Calculated properties

Fr2PaBr6 in Fm-3m
functional: r2SCAN+rVV10
magnitude of the Pa spin magnetic moment with spin-orbit coupling: 0.89 Bohr magnetons
total spin magnetization with SOC: 0.94 μB per formula unit

trigonal CaRhSbO6 in P-31c, trigonal
functional: DFT-r2SCAN
magnitude of the Rh spin magnetic moment with spin-orbit coupling: 0.85 Bohr magnetons
magnitude of the O spin magnetic moment with spin-orbit coupling: 0.14 Bohr magnetons
total spin magnetization with SOC: 1.99 μB per formula unit

Pu7SiCl12 in R-3
functional: r2SCAN+U
magnitude of the Si spin magnetic moment with spin-orbit coupling: 0.17 Bohr magnetons
total spin magnetization with SOC: 39.03 μB per formula unit

monoclinic PuTcF7 in P21, monoclinic
functional: DFT-r2SCAN
magnitude of the Pu spin magnetic moment with spin-orbit coupling: 4.15 Bohr magnetons
magnitude of the Tc spin magnetic moment with spin-orbit coupling: 1.65 Bohr magnetons
total spin magnetization with SOC: 1.86 μB per formula unit

orthorhombic HfTi5Rh6 in Immm, orthorhombic
functional: DFT-r2SCAN
magnitude of the Hf spin magnetic moment with spin-orbit coupling: 0.23 Bohr magnetons

orthorhombic Ce3PbSn6 in Cmmm, orthorhombic
functional: DFT-r2SCAN
magnitude of the Ce spin magnetic moment with spin-orbit coupling: 0.96 Bohr magnetons

orthorhombic MnCo3Pt4 in Pmma, orthorhombic
functional: DFT-r2SCAN
magnitude of the Mn spin magnetic moment with spin-orbit coupling: 3.80 Bohr magnetons
magnitude of the Pt spin magnetic moment with spin-orbit coupling: 0.33 Bohr magnetons
total spin magnetization with SOC: 11.20 μB per formula unit

monoclinic Tl2CuMn2Se6 in C2/m, monoclinic
functional: DFT-r2SCAN
magnitude of the Cu spin magnetic moment with spin-orbit coupling: 0.36 Bohr magnetons
magnitude of the Mn spin magnetic moment with spin-orbit coupling: 3.50 Bohr magnetons
magnitude of the Se spin magnetic moment with spin-orbit coupling: 0.20 Bohr magnetons
total spin magnetization with SOC: 5.28 μB per formula unit